DFT results

Q: What does r²SCAN give for Mo?
A: The unit-cell volume (2 atoms) is 31.40 Å³ and the volume per atom is 15.70 Å³.

Q: What does HSE give for HfWGa₄ (F4̄3m)?
A: The unit-cell volume is 377.3 Å³, the number of atoms in the cell is 24 and the volume per atom is 15.72 Å³.

Task: estimate the r²SCAN result for SbB₃N₂P₂ (P3m1).
Answer: unit-cell volume (Z = 1) 91.99 Å³

Task: estimate the r²SCAN result for CoZnGe (Imm2).
Answer: unit-cell volume (Z = 10) 417.0 Å³

Q: What does RPBE give for Mg2ZnO3 (P-3m1)?
A: The unit-cell volume is 60.60 Å³ and the number of atoms in the cell is 6.

Task: estimate the DFT-LDA result for VAu₃Cu₂ (P4/mmm) (remark: not the ground state; doubtful).
Answer: unit-cell volume 84.50 Å³ and number of formula units Z 1

Task: estimate the GGA-PBEsol result for SrSnO₃ (P3m1).
Answer: unit-cell volume 68.56 Å³ and number of atoms in the cell 5

Q: What does PET-OMat-S (machine-learned potential) give for TaWIr₃Co₃ (Amm2)?
A: The unit-cell volume is 217.0 Å³ and the number of atoms in the cell is 16.

Q: What does GGA-PBE give for rock-salt RbF?
A: The unit-cell volume is 189.0 Å³, the number of atoms in the cell is 8 and the volume per atom is 23.63 Å³.

Q: What does GGA-PBE give for CsLiCl2 (P4/nmm)?
A: The unit-cell volume is 235.1 Å³ and the number of formula units Z is 2.

Task: estimate the GGA-PBEsol result for Sc₂Rh₆P (Fm3̄m).
Answer: unit-cell volume 538.2 Å³ and number of formula units Z 4

Task: estimate the r²SCAN result for SrCu3Si2 (P6/mmm).
Answer: unit-cell volume 96.21 Å³ and number of atoms in the cell 6